First-principles data

[r2SCAN+rVV10] cubic Gd2O3(110) grown on rock-salt KF(100): ideal work of separation = 0.903 J m⁻², shortest nearest-neighbour distance across the interface = 2.31 Å, interface dipole potential = 1.30 eV